DFT results

Compound  Symmetry  Functional  Remark  Result
tetragonal magnesium antimonate  P-421m  MACE-MPA-0 (machine-learned potential)  -  cell volume 216.1 Å³; number of formula units Z 2
tetragonal AlAs4Ga2In  P-42m  DFT (LDA)  -  cell volume 187.2 Å³; number of atoms in the cell 8; volume per atom 23.40 Å³
tetragonal Ca2ClKSb2Te2Y2Zr  P4/nmm  DFT (LDA)  -  cell volume (Z = 2) 606.5 Å³
monoclinic Cl2Rb  C2/m  PET-OMAD-S (machine-learned potential)  -  cell volume (12 atoms) 413.1 Å³
orthorhombic Ir2NbO8Ti  Cmmm  MACE-MPA-0 (machine-learned potential)  -  cell volume (24 atoms) 274.4 Å³
monoclinic CsCuPSe2Te  P21/c  DFT (r2SCAN)  -  cell volume 747.1 Å³; number of formula units Z 4; volume per atom 31.13 Å³
tetragonal PtTaZr  P4/nmm  PET-OMat-S (machine-learned potential)  -  cell volume (6 atoms) 114.9 Å³
tetragonal IrRuSi4  P4/mmm  PET-OMat-S (machine-learned potential)  doubtful: it relaxed to a cell whose proportions differ from the given one's by over 8%  cell volume 93.32 Å³; number of atoms in the cell 6; volume per atom 15.55 Å³
tetragonal AuMoNb2  P4/mmm  hybrid DFT (HSE06)  -  cell volume (4 atoms) 68.32 Å³
orthorhombic Ba3O9SnTiZr  Amm2  rigid-ion Morse (force field)  -  cell volume 416.0 Å³; number of formula units Z 2; volume per atom 13.87 Å³
tetragonal AlAuCu2  P4/mmm  EAM (force field)  -  cell volume (4 atoms) 58.15 Å³
orthorhombic N2NbTi3  Imm2  PET-OMat-S (machine-learned potential)  -  cell volume 157.2 Å³; number of atoms in the cell 12
monoclinic Ag16Cd7I2Mn2S6Sn7Te24  Cm  r2SCAN+rVV10  -  cell volume 4004 Å³; number of formula units Z 2
orthorhombic AsPdS  Pca21  DFT-PBEsol  -  cell volume (12 atoms) 208.0 Å³
Nb3Pd2  I4/mmm  r2SCAN+rVV10  -  cell volume 163.7 Å³; number of formula units Z 2
hexagonal IrMn3  P63/mmc  DFT-PBE  -  cell volume 93.37 Å³; number of formula units Z 2
hexagonal potassium sulphate  P63mc  DFT (r2SCAN)  -  cell volume 234.9 Å³; number of atoms in the cell 14
vanadium dioxide(B)  -  r2SCAN+rVV10  -  cell volume (24 atoms) 268.1 Å³
monoclinic CaFe3KNa3O16P4  Pm  DFT (r2SCAN)  -  cell volume 327.6 Å³; number of formula units Z 1
Ca4SbS2  Cmcm  r2SCAN+rVV10  -  cell volume 758.0 Å³; number of formula units Z 4
half-Heusler MgNiSb  -  r2SCAN+rVV10  -  cell volume 217.4 Å³; number of formula units Z 4
hexagonal Ca7Sr  P-6m2  PET-OMAD-S (machine-learned potential)  -  cell volume 335.1 Å³; number of formula units Z 1
cubic gallium niobate  F-43m  DFT-PBEsol  -  cell volume 600.6 Å³; number of formula units Z 4
orthorhombic Ga2Zr  Cmmm  DFT (r2SCAN)  -  cell volume (12 atoms) 212.5 Å³